Simulation summary

r²SCAN+rVV10 run on InSbTe₄ [P2/m] finished: cell volume V (6 atoms) = 186.2 Å³
LDA run on SnBiO₂Cl [I4mm] finished: cell volume V = 179.6 Å³, number of formula units Z = 2, volume per atom = 17.96 Å³
SevenNet-0 (machine-learned potential) run on Sc₂Mo₄Al₃C₃ [Cmcm] finished: cell volume V = 690.6 Å³, number of atoms in the cell = 48, volume per atom = 14.39 Å³
SevenNet-0 (machine-learned potential) run on FeSb [P63/mmc] finished: cell volume V = 69.89 Å³, number of atoms in the cell = 4, volume per atom = 17.47 Å³
r²SCAN+rVV10 run on C₁₄H₁₀N₂O₅Zn [P2/c] finished: cell volume V = 632.3 Å³, number of atoms in the cell = 64
r²SCAN+U run on NiMn2F6 [P-31m] finished: cell volume V = 108.6 Å³, number of formula units Z = 1, volume per atom = 12.07 Å³
r²SCAN run on Al₂GeSiO₇ [Cm] finished: cell volume V (Z = 2) = 229.4 Å³
PBEsol run on BeZn₂CdSeTe₃ [Cm] finished: cell volume V = 421.6 Å³, number of formula units Z = 2, volume per atom = 26.35 Å³
r²SCAN+SOC run on Cu₂ZnI₄ [P4̄2m] finished: cell volume V (7 atoms) = 218.4 Å³, volume per atom = 31.20 Å³
HSEsol run on Cs2SrBr2Cl2 [I4/mmm] finished: cell volume V (14 atoms) = 560.8 Å³
HSE06 run on Sr₅Ta₄O₁₅ [P3̄m1] finished: cell volume V = 320.4 Å³, number of formula units Z = 1, volume per atom = 13.35 Å³
HSE06 run on SrAgBi [I4₁md] finished: cell volume V (12 atoms) = 382.2 Å³
r²SCAN+rVV10 run on CsTl₃Bi₂ [P6̄2m] finished: cell volume V (6 atoms) = 218.7 Å³
PBE run on W₂MoO₉ [Cmmm] finished: cell volume V = 366.3 Å³, number of atoms in the cell = 24, volume per atom = 15.26 Å³
r²SCAN run on Ag₂Au₄In₃ [C2/m] finished: cell volume V (18 atoms) = 360.0 Å³
rev-vdW-DF2 run on SnTe₂ [P6₃mc] finished: cell volume V = 188.5 Å³, number of formula units Z = 2
PBE+D3(BJ) run on ZnO [F-43m] finished: cell volume V = 96.32 Å³, number of formula units Z = 4
r²SCAN run on La₆AgSn [I4/mmm] finished: cell volume V (16 atoms) = 521.8 Å³
PBEsol run on Ti4VGa3 [I4/mcm] finished: cell volume V (Z = 4) = 488.5 Å³
SevenNet-l3i5 (machine-learned potential) run on La4PdAg3 [Pmm2] finished: cell volume V = 225.7 Å³, number of formula units Z = 1
r²SCAN run on NaNCO [R3m] finished: cell volume V (hexagonal axes, 12 atoms) = 165.4 Å³, volume per atom = 13.79 Å³
HSE06 run on Ba2HfF8 [Pnma] finished: cell volume V = 665.3 Å³, number of atoms in the cell = 44, volume per atom = 15.12 Å³
LDA run on TaAs [I41md] finished: cell volume V (8 atoms) = 134.1 Å³, volume per atom = 16.76 Å³
r²SCAN run on Ti₃Ni₃Ge₂Si [Imm2] finished: cell volume V = 262.6 Å³, number of atoms in the cell = 18
MACE-MPA-0 (machine-learned potential) run on Zr₅Se₇O [R3m] finished: cell volume V (hexagonal axes) = 920.0 Å³, number of formula units Z = 3
PBEsol+D3 run on InGa₂Al₃P₆ [P4̄m2] finished: cell volume V (12 atoms) = 251.6 Å³
MACE-MPA-0 (machine-learned potential) run on La₃InC [Pm3̄m] finished: cell volume V = 138.6 Å³, number of formula units Z = 1, volume per atom = 27.72 Å³
MACE-MPA-0 (machine-learned potential) run on tetragonal zircon BiVO₄ [I4₁/amd] finished: cell volume V (Z = 4) = 355.3 Å³
PBEsol run on ScGaO3 [C2/m] finished: cell volume V (Z = 4) = 235.2 Å³
r²SCAN run on Sr2Pb [P-62m] finished: cell volume V = 355.9 Å³, number of formula units Z = 3
HSE06 run on SrPb₅Te₆ [C2/m] finished: cell volume V = 844.7 Å³, number of formula units Z = 2
PET-OMat-S (machine-learned potential) run on Ti₂HgSn [Pmmm] finished: cell volume V = 76.21 Å³, number of formula units Z = 1, volume per atom = 19.05 Å³